Simulation summary

Calculations on B2 PdCu (-1.5% (111) biaxial strain, out-of-plane dimension fixed) with MEAM (force field) (remark: without LO-TO splitting) yield a highest zone-center phonon of 195 cm-1.
With DFT-HSE06, we obtain for the Ta-Ni-Al compound TaNi2Al5 (I4/mmm) (P = 6 GPa) a volume of 13.3 Å³/atom.
Calculations on the Hf-Ta-In compound HfTaIn4 (P4/mmm) (+2% (001) biaxial strain, out-of-plane dimension fixed) with DFT-HSE06 yield a calculated band gap of 0.00 eV.
With r2SCAN+SOC, we obtain for RhSnSbO6 (P4_2nm) a valence spin splitting of 9 meV, a valence spin splitting coefficient α of 0.08 eV Å and a conduction spin splitting of 0.00 meV.
With r2SCAN+rVV10 shifted to the HSE06 gap, we obtain for B6N6H10 (C2/c) a refractive index at long wavelengths of 1.65, an electronic permittivity of 2.72, a refractive index at 589 nm of 1.67, a birefringence at long wavelengths of 0.218, a birefringence at 589 nm of 0.234 and a Abbe number of 40.
Calculations on Cu4Sc4Se7S (Imm2) with DFT-PBEsol yield a hole mass (harmonic mean over directions) of 1.099 m_e.
Calculations on Rb3Y2InS6 (C2/m) with r2SCAN+rVV10 yield an energy above hull of 42 meV/atom, a cohesive energy of 4.50 eV/atom and a density of 3.89 g/cm³.
With DFT-HSE06, we obtain for Ti3Pt3Ge2Si (Imm2) a calculated band gap of 1.69 eV.
With DFT (LDA), we obtain for the (100) Si3Ge2Sn surface (I-4m2) (8.0 Å thick hydrogen-passivated film) a surface ionization energy of 4.46 eV.
With DFT-r2SCAN, we obtain for the Hf-Co-Pt compound Hf6CoPt2 (Amm2) a mean Bader charge (Hf) of 1.13 e, a mean Bader charge (Co) of -2.11 e and a mean Bader charge (Pt) of -2.35 e.
With DFT-r2SCAN, we obtain for TaAlB4 (P6/mmm) a states at Fermi level with spin-orbit coupling of 0.12 per eV per atom and a cohesive energy with spin-orbit coupling of 6.36 eV/atom.
Calculations on Sr2SeH2 (P-3m1) with MACE-MPA-0 (machine-learned potential) yield a lowest optical phonon at the zone centre (negative if imaginary) of 95.97 cm⁻¹.
With r2SCAN+SOC, we obtain for the lithium rhodium hydride Li4RhH5 (I4/mmm) (remark: The undoped crystal's own electrons and holes change the coefficient by 10 μV/K or more up to 10²¹ per cm³ at 300 K, up to 10²¹ at 600 K and up to 10²¹ at 900 K, and the second set's often at heavier doping and lower temperature too. Those values, of which some even have their sign reversed, hang on the overlap, and on giving electrons and holes the same relaxation time. r2SCAN can close a real gap) a undoped Seebeck coefficient (a, 300 K) of -3 μV/K, a undoped Seebeck coefficient (a, 600 K) of -7 μV/K, a undoped Seebeck coefficient (a, 900 K) of -10 μV/K, a undoped Seebeck coefficient (c, 300 K) of 3 μV/K, a undoped Seebeck coefficient (c, 600 K) of 5 μV/K and a undoped Seebeck coefficient (c, 900 K) of 8 μV/K.
With DFT-r2SCAN, we obtain for CaPt3 (R-3m) a states at the Fermi level per eV per atom of its element (Ca 3d) of 0.097 and a states at the Fermi level per eV per atom of its element (Pt 5d) of 0.54.
With DFT-HSE06, we obtain for CoMnRuO6 (P42nm) a calculated band gap of 0.82 eV.
With DFT-HSE06, we obtain for the tin molybdenum fluoride SnMoF6 (C2/m) a calculated band gap of 1.99 eV.
Calculations on LaPdAu (P-62m) with DFT-r2SCAN yield a states at the Fermi level of 0.46 per eV per atom.
Calculations on Li2Sc2IrPdSn2 (P-4m2) with DFT-r2SCAN yield a field gradient Vzz (Sc) of -1.73 ×10²¹ V/m², a field gradient's asymmetry (Sc) of 0.89, a quadrupole coupling size (Sc) of 9.20 MHz, a highest NQR line (Sc) of 1.80 MHz, a field gradient Vzz (Pd) of -0.59 ×10²¹ V/m² and a field gradient's asymmetry (Pd) of 0.00.
With r2SCAN+rVV10, we obtain for the thallium tin telluride Tl4SnTe3 (I4/mcm) a calculated least direct gap of 0.21 eV and a calculated band gap with spin-orbit coupling of 0.06 eV.
With r2SCAN+rVV10, we obtain for Sr2ZnBiP (P21/m) (at 300 K) a frequency below which heat is carried (50%) of 32 cm-1 and a frequency below which heat is carried (90%) of 94 cm-1.
Calculations on C11H10Cu2I2N2S (P-1) with r2SCAN+rVV10 with HSE06 band edges yield a n type limit below conduction band of 0.86 eV.
With DFT-r2SCAN, we obtain for the Sr-Ir-Pt-Sn compound Sr2IrPt3Sn4 (P-4m2) an interband ε2 (3 eV) of 6.5 and an interband ε2 (5 eV) of 6.3.
With r2SCAN+rVV10, we obtain for the potassium calcium lanthanum chloride KCaLaCl6 (P-31c) a formation energy of -2.67 eV/atom.
Calculations on a random solid solution of Zr0.75Th0.25Ge2 (Cmcm) with DFT-r2SCAN yield a mixing energy of 50.2 meV/atom, an interaction parameter of 0.803 eV per shared site, a density of 7.64 g/cm³ and a volume above Vegard's law of 0.8 %.